PET-OMat-S (machine-learned potential) run on ZnCdGa4O8 (F-43m) finished: unit cell volume = 640.3 Å³, number of atoms in the cell = 56
MACE-MPA-0 (machine-learned potential) run on Co2Fe5 (Fmmm, No. 69) finished: unit cell volume (Z = 4) = 328.3 Å³
LDA run on TePCl (P3m1) finished: unit-cell volume (3 atoms) = 70.14 Å³, volume per atom = 23.38 Å³
r2SCAN+rVV10 run on TiNiSi-type LaPtSn (Pnma) finished: cell volume (Z = 4) = 286.0 Å³